DFT results

Compound & Space group & System & Theory & ⟨σ$_∥$⟩ (tension positive) [GPa] \\
\hline
inverse perovskite InTi$_3$N & - & -2% equibiaxial strain in (001) & r2SCAN+D3(BJ)-ATM+SOC & -1.540 \\
CaSb & P6$_3$/mmc & +4.5% equibiaxial strain in (0001) & TPSSh & 3.312 \\